Computed values

cubic Nb3Sn by revPBE => elastic stiffness constant C33 206 GPa, elastic stiffness constant C44 23.7 GPa, elastic stiffness constant C66 23.7 GPa [measured: C44 = 39.6 GPa (single crystal, 300 K, 24.5 at.% Sn, ultrasonic)]
tetragonal SrAuZnSi2 in I-4m2, #119 by PBEsol => elastic stiffness constant C33 167.6 GPa, elastic stiffness constant C44 60.11 GPa, Hill-averaged Poisson ratio 0.256, polycrystalline longitudinal elastic wave velocity v_l 4.659 km/s, polycrystalline transverse sound velocity 2.667 km/s, θ_D^el 331.9 K
SiSb2S4 in R-3m by rev-vdW-DF2 => elastic stiffness constant C33 45.37 GPa, elastic stiffness constant C44 24.27 GPa, Hill-averaged Poisson ratio 0.218
monoclinic Ni3Sn4 in C2/m, #12 by PBE+D3 => elastic stiffness constant C33 179 GPa, elastic stiffness constant C44 67.9 GPa, elastic stiffness constant C66 50.2 GPa
YbTe in Fm-3m by r2SCAN+D4 => elastic stiffness constant C33 116 GPa, elastic stiffness constant C44 22.3 GPa, elastic stiffness constant C66 22.3 GPa
HfTi5C3 in P31m by PBEsol => elastic stiffness constant C33 251.4 GPa, elastic stiffness constant C44 22.66 GPa, Hill-averaged Poisson ratio 0.309
Ta6FeSb2 in P-62m by r2SCAN => elastic stiffness constant C33 265.4 GPa, elastic stiffness constant C44 74.01 GPa, Hill-averaged Poisson ratio 0.331, polycrystalline longitudinal elastic wave velocity v_l 4.543 km/s, polycrystalline transverse sound velocity 2.283 km/s, θ_D^el 291.4 K
tetragonal Bi2O2Se in I4/mmm, #139, under 10 GPa pressure by PBEsol => elastic stiffness constant C33 192.7 GPa, elastic stiffness constant C44 46.87 GPa, Hill-averaged Poisson ratio 0.318, polycrystalline longitudinal elastic wave velocity v_l 4.453 km/s, polycrystalline transverse sound velocity 2.300 km/s, θ_D^el 300.4 K [measured: Bi2O2Se (I4/mmm) at ambient pressure: Poisson's ratio = 0.36, longitudinal speed of sound = 3.541 km/s, transverse speed of sound = 1637 m/s]
InCdBiCl6 in P312 by HSE06 => elastic stiffness constant C33 13.64 GPa, elastic stiffness constant C44 4.83 GPa, Hill-averaged Poisson ratio 0.345, polycrystalline longitudinal elastic wave velocity v_l 2.446 km/s, polycrystalline transverse sound velocity 1.190 km/s, θ_D^el 123.9 K
rock salt LiF by LDA => elastic stiffness constant C33 159 GPa, elastic stiffness constant C44 68.7 GPa, elastic stiffness constant C66 68.7 GPa [measured: C44 = 63.5 GPa (293 K)]
trigonal RbAgPtF6 in P312, #149 by PBEsol => elastic stiffness constant C33 19.27 GPa, elastic stiffness constant C44 9.72 GPa, Hill-averaged Poisson ratio 0.350, polycrystalline longitudinal elastic wave velocity v_l 2.586 km/s, polycrystalline transverse sound velocity 1.242 km/s, θ_D^el 155.1 K
chalcopyrite LiGaSe2 by PBEsol => elastic stiffness constant C33 52.79 GPa, elastic stiffness constant C44 25.45 GPa, highest Gamma-point phonon wavenumber of the calculated cell 345.7 cm^-1, median optical transition energy 5.280 eV, Hill-averaged Poisson ratio 0.317, polycrystalline longitudinal elastic wave velocity v_l 3.829 km/s
rhombohedral ScSb2InO6 in R3, #146 by PBEsol => elastic stiffness constant C33 60.01 GPa, elastic stiffness constant C44 21.41 GPa, highest Gamma-point phonon wavenumber of the calculated cell 685.4 cm^-1, Hill-averaged Poisson ratio 0.221, polycrystalline longitudinal elastic wave velocity v_l 3.815 km/s, polycrystalline transverse sound velocity 2.282 km/s
rhombohedral CsBiSe2 in R3m, #160 by PBEsol => elastic stiffness constant C33 64.39 GPa, elastic stiffness constant C44 19.69 GPa, Hill-averaged Poisson ratio 0.280, polycrystalline longitudinal elastic wave velocity v_l 3.037 km/s, polycrystalline transverse sound velocity 1.680 km/s, θ_D^el 173.7 K
trigonal PtPbSbO6 in P312, #149 by HSE06 => elastic stiffness constant C33 122.6 GPa, elastic stiffness constant C44 57.77 GPa, Hill-averaged Poisson ratio 0.288, polycrystalline longitudinal elastic wave velocity v_l 4.830 km/s, polycrystalline transverse sound velocity 2.634 km/s, θ_D^el 370.2 K
trigonal RbCdInCl6 in P312, #149 by r2SCAN => elastic stiffness constant C33 14.76 GPa, elastic stiffness constant C44 7.53 GPa, Hill-averaged Poisson ratio 0.325, polycrystalline longitudinal elastic wave velocity v_l 2.901 km/s, polycrystalline transverse sound velocity 1.478 km/s, θ_D^el 156.1 K